Calculated properties

| compound | symmetry | theory | average ħω_LO [meV] |
|---|---|---|---|
| Ba₂ThS₆ | #137 | r²SCAN+rVV10 and r²SCAN | 29 |